Simulation summary

Pt5Ca (P6/mmm)
functional: revPBE
unit cell volume (Z = 1): 113.0 Å³

chalcopyrite CdGeP2 (I-42d)
functional: HSE06 hybrid DFT
unit cell volume: 359.8 Å³
number of formula units Z: 4

Ba3(AsO4)2 (R-3m)
functional: HSE06 hybrid DFT
unit cell volume (hexagonal axes, Z = 3): 619.7 Å³

SnIrMn (Cmcm)
functional: r2SCAN meta-GGA
unit cell volume: 206.5 Å³
number of atoms in the cell: 12